## ZnHg4Se4Te in I-4m2
MACE-MPA-0 (machine-learned potential) results
average volume per atom: 31 A^3/atom

## BaCuSi2 in Cmcm
DFT-HSE06 results
average volume per atom: 21 A^3/atom